Calculated properties

r2SCAN+U run on Sr₃Ti₂NbO₉ in P-3m1 finished: electrons per atom (filled shells, Ti 3d) = 2.0, band centre from the Fermi level (filled shells, Ti 3d) = -5.66 eV, electrons per atom (filled shells, Nb 4d) = 2.7, band centre from the Fermi level (filled shells, Nb 4d) = -6.65 eV, electrons per atom (filled shells, O 2p) = 5.1, band centre from the Fermi level (filled shells, O 2p) = -5.41 eV
DFT (r2SCAN) run on La2IrCu in P4/mmm finished: electrons per atom (filled shells, La 5d) = 2.2, band centre from the Fermi level (filled shells, La 5d) = -2.54 eV, electrons per atom (filled shells, La 4f) = 0.2, band centre from the Fermi level (filled shells, La 4f) = -1.94 eV, electrons per atom (filled shells, Ir 5d) = 8.0, band centre from the Fermi level (filled shells, Ir 5d) = -2.40 eV
r2SCAN+rVV10 run on C₂₀H₁₀Br₂O₅ in Cc finished: electrons per atom (filled shells, C 2p) = 2.7, band centre from the valence band top (filled shells, C 2p) = -5.19 eV, electrons per atom (filled shells, H 1s) = 0.7, band centre from the valence band top (filled shells, H 1s) = -7.15 eV, electrons per atom (filled shells, O 2p) = 4.1, band centre from the valence band top (filled shells, O 2p) = -5.81 eV
DFT (r2SCAN) run on CrSbSe in P2₁3 finished: electrons per atom (filled shells, Se 4p) = 4.6, band centre from the valence band top (filled shells, Se 4p) = -3.42 eV
DFT (r2SCAN) run on Sr₂Ag₅Zn₂ in P4/mmm finished: electrons per atom (filled shells, Ag 4d) = 9.9, band centre from the Fermi level (filled shells, Ag 4d) = -5.05 eV, electrons per atom (filled shells, Zn 3d) = 10, band centre from the Fermi level (filled shells, Zn 3d) = -7.50 eV
r2SCAN+U run on TlAg₂NiF₈ in P2/m finished: electrons per atom (filled shells, Ni 3d) = 8.1, band centre from the valence band top (filled shells, Ni 3d) = -2.86 eV, electrons per atom (filled shells, F 2p) = 5.7, band centre from the valence band top (filled shells, F 2p) = -4.15 eV
DFT (r2SCAN) run on Ti₂CoIrSb₂ in Pm finished: electrons per atom (filled shells, Sb 5s) = 1.5, band centre from the valence band top (filled shells, Sb 5s) = -10.17 eV, electrons per atom (filled shells, Sb 5p) = 3.7, band centre from the valence band top (filled shells, Sb 5p) = -3.69 eV
DFT (r2SCAN) run on Ta₄AuGaC₂ in P-6m2 finished: electrons per atom (filled shells, Ga 4p) = 2.2, band centre from the Fermi level (filled shells, Ga 4p) = -3.55 eV, electrons per atom (filled shells, C 2p) = 3.3, band centre from the Fermi level (filled shells, C 2p) = -5.36 eV
DFT (r2SCAN) run on KVO₂(IO₃)₂ in P2₁/c finished: electrons per atom (filled shells, K 3p) = 6.0, band centre from the valence band top (filled shells, K 3p) = -10.77 eV, electrons per atom (filled shells, V 3d) = 2.9, band centre from the valence band top (filled shells, V 3d) = -2.89 eV, electrons per atom (filled shells, I 5p) = 2.2, band centre from the valence band top (filled shells, I 5p) = -4.90 eV
DFT (r2SCAN) run on CaSnSi₄O₁₀ in P4/ncc finished: electrons per atom (filled shells, Sn 5s) = 1.7, band centre from the valence band top (filled shells, Sn 5s) = -3.26 eV, electrons per atom (filled shells, Sn 5p) = 1.1, band centre from the valence band top (filled shells, Sn 5p) = -3.56 eV, electrons per atom (filled shells, Si 3p) = 0.9, band centre from the valence band top (filled shells, Si 3p) = -6.20 eV
r2SCAN+rVV10 run on C₈H₁₂CuN₆O₆S₂ in P2₁/c finished: electrons per atom (filled shells, N 2p) = 2.8, band centre from the valence band top (filled shells, N 2p) = -5.52 eV, electrons per atom (filled shells, H 1s) = 0.6, band centre from the valence band top (filled shells, H 1s) = -4.91 eV, electrons per atom (filled shells, S 3p) = 3.8, band centre from the valence band top (filled shells, S 3p) = -3.77 eV
r2SCAN+rVV10 run on C₁₇H₁₅N₇O in P-1 finished: electrons per atom (filled shells, N 2p) = 3.4, band centre from the valence band top (filled shells, N 2p) = -4.13 eV
DFT (r2SCAN) run on Ba₃Cu₂Ga₂ in C2/m finished: electrons per atom (filled shells, Ba 5p) = 6.0, band centre from the Fermi level (filled shells, Ba 5p) = -13.93 eV, electrons per atom (filled shells, Cu 3d) = 9.8, band centre from the Fermi level (filled shells, Cu 3d) = -2.71 eV, electrons per atom (filled shells, Ga 4s) = 1.5, band centre from the Fermi level (filled shells, Ga 4s) = -5.83 eV
DFT (r2SCAN) run on LaAu₄Zn₂ in I4/mmm finished: electrons per atom (filled shells, La 5d) = 2.5, band centre from the Fermi level (filled shells, La 5d) = -3.28 eV, electrons per atom (filled shells, La 4f) = 0.2, band centre from the Fermi level (filled shells, La 4f) = -2.77 eV, electrons per atom (filled shells, Au 5d) = 9.7, band centre from the Fermi level (filled shells, Au 5d) = -4.87 eV
DFT (r2SCAN) run on BaAlSn₃ in Cmcm finished: electrons per atom (filled shells, Sn 5p) = 2.8, band centre from the Fermi level (filled shells, Sn 5p) = -2.84 eV
DFT (r2SCAN) run on V3Ga2N in P4132 finished: electrons per atom (filled shells, N 2p) = 4.1, band centre from the Fermi level (filled shells, N 2p) = -5.85 eV
r2SCAN+rVV10 run on K₂In₃Cl₈ in C2/m finished: electrons per atom (filled shells, K 3p) = 6.0, band centre from the Fermi level (filled shells, K 3p) = -14.04 eV, electrons per atom (filled shells, In 5s) = 1.2, band centre from the Fermi level (filled shells, In 5s) = -5.17 eV, electrons per atom (filled shells, In 5p) = 1.2, electrons per atom (filled shells, Cl 3p) = 5.5
r2SCAN+rVV10 run on C₈H₁₆Au₂N₈Zn in C2/m finished: electrons per atom (filled shells, Zn 3d) = 10, band centre from the valence band top (filled shells, Zn 3d) = -4.77 eV, electrons per atom (filled shells, Au 5d) = 9.5, band centre from the valence band top (filled shells, Au 5d) = -3.46 eV, electrons per atom (filled shells, C 2p) = 2.7, band centre from the valence band top (filled shells, C 2p) = -4.94 eV
DFT (r2SCAN) run on BaAgAu₂Si in P4/mmm finished: electrons per atom (filled shells, Si 3p) = 3.5, band centre from the Fermi level (filled shells, Si 3p) = -3.93 eV
DFT (r2SCAN) run on delafossite LaCuO2 in R-3m finished: electrons per atom (filled shells, La 5d) = 1.2, band centre from the valence band top (filled shells, La 5d) = -3.13 eV, electrons per atom (filled shells, La 4f) = 0.2, band centre from the valence band top (filled shells, La 4f) = -2.06 eV, electrons per atom (filled shells, Cu 3d) = 9.5, band centre from the valence band top (filled shells, Cu 3d) = -1.04 eV
r2SCAN+rVV10 run on GeH₃SBr₃ in Pc finished: electrons per atom (filled shells, Ge 4s) = 1.9, band centre from the valence band top (filled shells, Ge 4s) = -6.97 eV, electrons per atom (filled shells, Ge 4p) = 1.8, electrons per atom (filled shells, H 1s) = 0.6, band centre from the valence band top (filled shells, H 1s) = -7.96 eV, electrons per atom (filled shells, S 3p) = 4.0
DFT (r2SCAN) run on ScAl₂Sn in I4/mmm finished: electrons per atom (filled shells, Sc 3d) = 2.2, band centre from the Fermi level (filled shells, Sc 3d) = -1.82 eV, electrons per atom (filled shells, Al 3p) = 2.2, band centre from the Fermi level (filled shells, Al 3p) = -3.40 eV, electrons per atom (filled shells, Sn 5s) = 1.4, band centre from the Fermi level (filled shells, Sn 5s) = -7.33 eV
DFT (r2SCAN) run on Zr2TcTl in P4/mmm finished: electrons per atom (filled shells, Tl 6p) = 2.3, band centre from the Fermi level (filled shells, Tl 6p) = -2.68 eV
r2SCAN+U+rVV10 run on C₄H₁₇MnN₃O₁₀S in P-1 finished: electrons per atom (filled shells, N 2p) = 3.5, band centre from the valence band top (filled shells, N 2p) = -5.01 eV, electrons per atom (filled shells, H 1s) = 0.4, band centre from the valence band top (filled shells, H 1s) = -7.92 eV, electrons per atom (filled shells, Mn 3d) = 5.2, band centre from the valence band top (filled shells, Mn 3d) = -2.14 eV